{"formula": "tetragonal Sr2PtH4", "sg": "I4/mmm, tetragonal", "case": "+2% biaxial strain parallel to (001)", "xc": "r2SCAN", "remark": "without LO-TO splitting", "top zone-centre optical mode [cm^-1]": 2065}
{"formula": "trigonal Nb2W3Ta4", "sg": "P-3m1, trigonal", "case": "constrained to the Nb2W3Mo4 lattice", "xc": "SevenNet-0 (machine-learned potential)", "remark": "without LO-TO splitting", "top zone-centre optical mode [cm^-1]": 190}
{"formula": "rhombohedral Fe2(SO4)3", "sg": "R-3, rhombohedral", "xc": "r2SCAN+U", "remark": "without LO-TO splitting", "top zone-centre optical mode [cm^-1]": 1254}
{"formula": "orthorhombic GeSi11", "sg": "Pmm2, orthorhombic", "xc": "LDA", "remark": "without LO-TO splitting", "top zone-centre optical mode [cm^-1]": 509}
{"formula": "tetragonal LaRhGe", "sg": "I4_1md, tetragonal", "xc": "PBEsol", "remark": "without LO-TO splitting", "top zone-centre optical mode [cm^-1]": 263}
{"formula": "tetragonal Cu3PSe4", "sg": "I-42m, tetragonal", "xc": "r2SCAN", "remark": "without LO-TO splitting", "top zone-centre optical mode [cm^-1]": 354}
{"formula": "tetragonal Ca2LaCu", "sg": "P4mm, tetragonal", "xc": "PET-OMat-S (machine-learned potential)", "remark": "without LO-TO splitting", "top zone-centre optical mode [cm^-1]": 153}
{"formula": "tetragonal ordered Ba0.5Ca0.5Mg", "sg": "P4/mmm, tetragonal", "case": "constrained to the BaSrMg2 lattice", "xc": "r2SCAN", "remark": "without LO-TO splitting", "top zone-centre optical mode [cm^-1]": 162}
{"formula": "tetragonal Li2SnGeS4", "sg": "I-42m, tetragonal", "xc": "PET-MAD-S 1.6 (machine-learned potential)", "remark": "without LO-TO splitting", "top zone-centre optical mode [cm^-1]": 393}
{"formula": "Cu2ZnSiSeS3", "sg": "Cm", "xc": "r2SCAN", "remark": "without LO-TO splitting", "top zone-centre optical mode [cm^-1]": 490}
{"formula": "ZnGeO3 ilmenite", "xc": "r2SCAN", "remark": "without LO-TO splitting", "top zone-centre optical mode [cm^-1]": 708}
{"formula": "Ta5Fe", "sg": "P4/mmm", "case": "-1.2% biaxial strain in the (100) plane", "xc": "PET-OMat-S (machine-learned potential)", "remark": "without LO-TO splitting", "top zone-centre optical mode [cm^-1]": 217}
{"formula": "orthorhombic La2SiO4Se", "sg": "Pbcm, orthorhombic", "xc": "r2SCAN", "remark": "without LO-TO splitting", "top zone-centre optical mode [cm^-1]": 949}
{"formula": "tetragonal ScPd2Cu", "sg": "P4/mmm, tetragonal", "xc": "HSE06", "remark": "without LO-TO splitting", "top zone-centre optical mode [cm^-1]": 221}
{"formula": "MnAlF5", "sg": "Immm", "case": "+2.4% biaxial strain in the (100) plane, other dimensions held", "xc": "CHGNet 0.3.0 (machine-learned potential)", "remark": "without LO-TO splitting", "top zone-centre optical mode [cm^-1]": 561}
{"formula": "rhombohedral NaGdSe2", "sg": "R-3m, rhombohedral", "xc": "r2SCAN+rVV10", "remark": "without LO-TO splitting", "top zone-centre optical mode [cm^-1]": 189}